Simulation summary

Calculations on Sc7W3O20 [P21212] (element: O) with r2SCAN+U yield a surface V_O formation energy of 2.48 eV.